| Compound | Space group | Theory | Result |
|---|---|---|---|
| gold indium antimonide (Au₄InSb) | P2/c, No. 13 | DFT-r2SCAN | states at the Fermi level per eV per atom of its element (Au 5d) 0.10; states at the Fermi level per eV per atom of its element (In 5s) 0.13; states at the Fermi level per eV per atom of its element (In 5p) 0.38; states at the Fermi level per eV per atom of its element (Sb 5s) 0.045; states at the Fermi level per eV per atom of its element (Sb 5p) 0.64 |
| CaLaSn6 | P4/mmm | DFT-r2SCAN | states at the Fermi level per eV per atom of its element (Ca 3d) 0.21; states at the Fermi level per eV per atom of its element (La 5d) 0.43; states at the Fermi level per eV per atom of its element (La 4f) 0.18; states at the Fermi level per eV per atom of its element (Sn 5s) 0.068; states at the Fermi level per eV per atom of its element (Sn 5p) 0.36 |
| erbium molybdenum boride (ErMoB₃) | P2₁/m, No. 11 | DFT-r2SCAN | states at the Fermi level per eV per atom of its element (Er 5d) 0.26; states at the Fermi level per eV per atom of its element (Mo 4d) 0.51; states at the Fermi level per eV per atom of its element (B 2p) 0.069 |
| Mg-Cr-Rh compound Mg₂CrRh₉ | P4/mmm, No. 123 | DFT-r2SCAN | states at the Fermi level per eV per atom of its element (Cr 3d) 0.86; states at the Fermi level per eV per atom of its element (Rh 4d) 0.98 |
| Ni-Pt-Ga compound Ni₃PtGa₄ | R3, No. 146 | DFT-r2SCAN | states at the Fermi level per eV per atom of its element (Ni 3d) 0.38; states at the Fermi level per eV per atom of its element (Pt 5d) 0.18; states at the Fermi level per eV per atom of its element (Ga 4s) 0.041; states at the Fermi level per eV per atom of its element (Ga 4p) 0.18 |
| Y-Cu-Al compound Y₂CuAl₃ | P6₃/mmc, No. 194 | DFT-r2SCAN | states at the Fermi level per eV per atom of its element (Y 4d) 0.89; states at the Fermi level per eV per atom of its element (Cu 3d) 0.11; states at the Fermi level per eV per atom of its element (Al 3p) 0.22 |
| Y-Zn-Al compound Y₂Zn₃Al | Cm, No. 8 | DFT-r2SCAN | states at the Fermi level per eV per atom of its element (Y 4d) 0.88; states at the Fermi level per eV per atom of its element (Zn 3d) 0.012; states at the Fermi level per eV per atom of its element (Al 3p) 0.26 |
| Ru-Pd-Al compound Ru₃PdAl₄ | Pmmm, No. 47 | DFT-r2SCAN | states at the Fermi level per eV per atom of its element (Ru 4d) 0.88; states at the Fermi level per eV per atom of its element (Pd 4d) 0.11; states at the Fermi level per eV per atom of its element (Al 3p) 0.13 |
| Tb-Cr-Al compound TbCr₄Al₈ | I4/mmm, No. 139 | DFT-r2SCAN | states at the Fermi level per eV per atom of its element (Tb 5d) 0.41; states at the Fermi level per eV per atom of its element (Cr 3d) 0.40; states at the Fermi level per eV per atom of its element (Al 3p) 0.14 |
| yttrium niobium germanide (YNbGe) | I4/mmm, No. 139 | DFT-r2SCAN | states at the Fermi level per eV per atom of its element (Y 4d) 0.49; states at the Fermi level per eV per atom of its element (Nb 4d) 0.80; states at the Fermi level per eV per atom of its element (Ge 4s) 0.008; states at the Fermi level per eV per atom of its element (Ge 4p) 0.26 |
| Y3RhAl3Sn2 | P-62m | DFT-r2SCAN | states at the Fermi level per eV per atom of its element (Y 4d) 0.44; states at the Fermi level per eV per atom of its element (Rh 4d) 0.24; states at the Fermi level per eV per atom of its element (Al 3p) 0.14; states at the Fermi level per eV per atom of its element (Sn 5s) 0.008; states at the Fermi level per eV per atom of its element (Sn 5p) 0.091 |
| yttrium iridium silicide (Y₆IrSi₂) | P-62m, No. 189 | DFT-r2SCAN | states at the Fermi level per eV per atom of its element (Y 4d) 0.64; states at the Fermi level per eV per atom of its element (Ir 5d) 0.23; states at the Fermi level per eV per atom of its element (Si 3p) 0.16 |
| HfZr4Co5 | P4/mmm | DFT-r2SCAN | states at the Fermi level per eV per atom of its element (Hf 5d) 0.50; states at the Fermi level per eV per atom of its element (Zr 4d) 0.68; states at the Fermi level per eV per atom of its element (Co 3d) 0.18 |
| Pd-Sn compound Pd₃Sn | Pmmn, No. 59 | DFT-r2SCAN | states at the Fermi level per eV per atom of its element (Pd 4d) 0.27; states at the Fermi level per eV per atom of its element (Sn 5s) 0.072; states at the Fermi level per eV per atom of its element (Sn 5p) 0.39 |
| bismuth palladium sulfide (BiPdS) | P2₁3, No. 198 | DFT-r2SCAN | states at the Fermi level per eV per atom of its element (Bi 6s) 0.062; states at the Fermi level per eV per atom of its element (Bi 6p) 0.16; states at the Fermi level per eV per atom of its element (Pd 4d) 0.38; states at the Fermi level per eV per atom of its element (S 3p) 0.36 |
| Cu-Au compound CuAu₃ | I4/mmm, No. 139 | DFT-r2SCAN | states at the Fermi level per eV per atom of its element (Cu 3d) 0.094; states at the Fermi level per eV per atom of its element (Au 5d) 0.080 |